Simulation summary

Within r2SCAN, lithium tantalum oxide (Li2TaO3) (C2/m) is found to have a static k value of 21.1.